## Tl$_2$MnVI$_6$ in R$\bar{3}$
r2SCAN+U results
smallest energy separation to the next band among states near the valence band maximum: 0.00 eV
minimum eigenvalue of the hole effective-mass tensor: 4.14 m_0
m$_h$* along the heaviest direction: 5.01 m_0
energy separation between the highest and second-highest valence bands at the VBM k-point: 0.21 eV